Calculated properties

MnGaGe (manganese gallium germanide) (space group P4/nmm), (001) surface by RPBE (remark: on (001), next to Ge and Mn) → RPBE energy of N₂ fragments coadsorbed on neighboring sites 2.63 eV